Simulation summary

We ran r²SCAN on Hf$_{3}$TiC$_{4}$ in #221 and found that its conventional cell volume (8 atoms) is 95.76 Å³.
When Mo3IrPt2 in P2/m is calculated with MACE-MPA-0 (machine-learned potential), the volume of the unit cell (Z = 2) is 181.1 Å³.
We ran HSE06+D3 on CuZn2AlTe4 in I-42m and found that its volume of the unit cell (Z = 2) is 430.6 Å³.
We ran r²SCAN on BeB2S4 in I-42m and found that its cell volume V is 195.7 Å³, its number of formula units Z is 2 and its volume per atom is 13.98 Å³.
We ran SevenNet-0 (machine-learned potential) on BaSrBiSbO6 in Cm and found that its conventional cell volume is 315.3 Å³ and its number of formula units Z is 2.
We ran r²SCAN on OsIrBeB$_{2}$ in #129 and found that its unit cell volume is 98.20 Å³ and its number of formula units Z is 2.
We ran HSE12s on Zn$_{3}$WN$_{4}$ in #121 and found that its cell volume V (Z = 2) is 195.8 Å³.
When Pb(NO3)F in Amm2 is calculated with r²SCAN+rVV10, the unit-cell volume (12 atoms) is 165.2 Å³.
We ran rev-vdW-DF2 on TiNiGe in #62 and found that its conventional cell volume is 167.9 Å³, its number of atoms in the cell is 12 and its volume per atom is 13.99 Å³.
We ran PBEsol on SnSi$_{2}$S$_{3}$O$_{3}$ in #1 and found that its conventional cell volume is 169.5 Å³ and its number of atoms in the cell is 9.
When RhPdZn6 in P4/mmm is calculated with r²SCAN, the volume of the conventional unit cell is 109.3 Å³ and the number of atoms in the cell is 8.
We ran r²SCAN on Ti$_{7}$As$_{2}$S$_{2}$ in #44 and found that its unit cell volume (22 atoms) is 336.8 Å³.
When InAl5N6 in P3m1 is calculated with PBE, the cell volume V is 138.2 Å³ and the number of formula units Z is 1.
We ran HSE06 on Rb$_{4}$Al$_{3}$GaSi$_{2}$Ge$_{2}$ in #44 and found that its volume of the unit cell is 735.5 Å³, its number of formula units Z is 2 and its volume per atom is 30.65 Å³.
When Mg4TiSiO8 in P3m1 is calculated with PBEsol, the unit cell volume is 152.4 Å³, the number of formula units Z is 1 and the volume per atom is 10.88 Å³.
When LuIn$_{2}$Al in #123 is calculated with PBEsol, the cell volume V (Z = 1) is 85.29 Å³.
When W$_{3}$NbSi$_{8}$ in #65 is calculated with PBEsol, the unit cell volume (24 atoms) is 327.7 Å³ and the volume per atom is 13.65 Å³.
When Ga$_{4}$NP$_{2}$Sb in #156 is calculated with r²SCAN, the cell volume (8 atoms) is 158.9 Å³.
We ran PET-OMat-S (machine-learned potential) on V$_{2}$Au in #12 and found that its volume of the unit cell is 178.6 Å³ and its number of atoms in the cell is 12.
We ran PET-MAD-S 1.6 (machine-learned potential) on W$_{2}$Nb$_{3}$ in #69 and found that its unit-cell volume is 345.3 Å³ and its number of atoms in the cell is 20.
We ran optB88-vdW on Sb$_{3}$As in #166 and found that its unit cell volume (hexagonal axes, Z = 6) is 765.0 Å³ and its volume per atom is 31.87 Å³.
When Zn4SSeTe2 in #6 is calculated with SevenNet-0 (machine-learned potential), the cell volume V (8 atoms) is 205.2 Å³.
When Hf$_{2}$GeO$_{6}$ in #139 is calculated with PBEsol, the cell volume V is 182.7 Å³ and the number of atoms in the cell is 18.
We ran MACE-MPA-0 (machine-learned potential) on Ta2O5 in Cm and found that its unit cell volume (42 atoms) is 554.9 Å³.